We ran r²SCAN+rVV10 on hexagonal BiPo2Tl [No. 194] and found that its unit cell volume is 295.3 Å³, its number of atoms in the cell is 8 and its volume per atom is 36.91 Å³.
When NaRhCl6 [R-3] is calculated with DFT (PBEsol), the cell volume (hexagonal axes) is 539.9 Å³ and the number of formula units Z is 3.
We ran DFT-LDA on trigonal BiGeS7Sb3 [No. 156] and found that its unit-cell volume (12 atoms) is 270.7 Å³.
When monoclinic CdCu2S2SiTe2 [No. 5] is calculated with MACE-MPA-0 (machine-learned potential), the unit cell volume (16 atoms) is 385.3 Å³.